First-principles data

When C in Si(001) under +0.5% strain exposed to Bi at Δμ_Bi = −0.35 eV is calculated with VASP (PBE), the surface free energy is 0.835 J/m2, the average surface stress σs is -0.914 N/m, the distance in chemical potential to a phase boundary is 0.28 eV and the E_seg is 0.0405 eV.